Simulation summary

PaYO4 [No. 141] by r2SCAN+D3(BJ) => cell volume (Z = 4) 306.5 Å³
Cu [Fm-3m] by PBE => cell volume 47.36 Å³, number of atoms in the cell 4
Pd2Si [P-62m] by r²SCAN => cell volume 127.0 Å³, number of formula units Z 3
Zn3PbHgS3Te2 [No. 8] by HSE06 => cell volume (Z = 2) 536.5 Å³
Au2SrTe2 [No. 164] by r2SCAN+D3(BJ) => cell volume 146.8 Å³, number of atoms in the cell 5
TaBiCaO5 [No. 14] by r2SCANh => cell volume (32 atoms) 430.1 Å³, volume per atom 13.44 Å³
SrAlO3 [Pm-3m] by HSE06 => cell volume 54.55 Å³, number of atoms in the cell 5
GaZnNiSr [No. 160] by MACE-MPA-0 (machine-learned potential) => cell volume (hexagonal axes, 12 atoms) 265.7 Å³, volume per atom 22.14 Å³
PdMo5 [No. 123] by r²SCAN => cell volume (Z = 1) 94.00 Å³, volume per atom 15.67 Å³
ordered In0.5Al0.5As0.5Sb0.5 [No. 156] by PBE => cell volume (4 atoms) 118.8 Å³, volume per atom 29.71 Å³
V2NbZrGe2 [No. 99] by PET-OMat-S (machine-learned potential) => cell volume 97.68 Å³, number of formula units Z 1
Mo3NbS8 [No. 187] by PBE+D3(BJ) => cell volume (12 atoms) 210.7 Å³, volume per atom 17.56 Å³
ordered Hf0.5Ti0.5Ge0.5Si1.5 [No. 5] by PET-OMat-S (machine-learned potential) => cell volume (12 atoms) 188.9 Å³, volume per atom 15.74 Å³
cubic perovskite calcium ferrate(IV) by HSE12 => cell volume (5 atoms) 53.27 Å³
In3Sc5 [No. 123] by MACE-MPA-0 (machine-learned potential) => cell volume 188.0 Å³, number of formula units Z 1, volume per atom 23.50 Å³
CuAg7 [No. 225] by BEEF-vdW => cell volume (32 atoms) 572.3 Å³
zirconium(IV) sulfide [No. 186] by r2SCAN+D3(BJ) => cell volume 137.8 Å³, number of atoms in the cell 6
Sc3S [No. 167] by r²SCAN => cell volume (hexagonal axes, Z = 6) 542.1 Å³
CrGe [C2/m] by r²SCAN => cell volume 244.8 Å³, number of formula units Z 8
Al2Ru [No. 139] by r²SCAN => cell volume (Z = 2) 82.22 Å³, volume per atom 13.70 Å³
C6N6S3 [No. 4] by rVV10 => cell volume (Z = 2) 477.7 Å³, volume per atom 15.92 Å³
CaPb2MgO6 [R-3] by r²SCAN => cell volume (hexagonal axes, 60 atoms) 800.4 Å³, volume per atom 13.34 Å³
TeSe3O8 [Pm] by PET-OMAD-S+D3(BJ) (machine-learned potential) => cell volume 164.8 Å³, number of atoms in the cell 12
LaO2 [Fm-3m] by rSCAN => cell volume (12 atoms) 187.6 Å³
barium hexathiodiphosphate(IV) [No. 14] by r2SCAN+rVV10 => cell volume 510.0 Å³, number of atoms in the cell 20
RbKMgCl4 [I4mm] by r²SCAN => cell volume (14 atoms) 392.9 Å³
ZrYCN [No. 123] by r²SCAN => cell volume (4 atoms) 55.36 Å³
Ga3B2NAs4 [No. 160] by SCAN+rVV10 => cell volume (hexagonal axes, Z = 3) 495.7 Å³
Fe4HfSb [No. 216] by r²SCAN => cell volume 348.7 Å³, number of atoms in the cell 24
Ag4Cd8In4TeSe15 [Pm] by HSEsol => cell volume 892.2 Å³, number of formula units Z 1
ordered Cs0.25Na0.75InTe2 [No. 124] by r2SCAN+rVV10 => cell volume 1049 Å³, number of atoms in the cell 32
Ta2O9Se2 [No. 14] by r²SCAN => cell volume (52 atoms) 754.0 Å³, volume per atom 14.50 Å³